DFT (r2SCAN) predicts that Sc₄RhPd₃ (P4/mmm) has an electron phonon coupling lambda of 0.35, a three lowest branches share of lambda of 31 %, a superconducting temperature of 0.00 K, a superconducting temperature anisotropic of 0.00 K, a Sommerfeld coefficient with phonon enhancement of 16 mJ/(K² mol of formula units) and a states of both spins at Fermi level of 0.61 per eV per atom.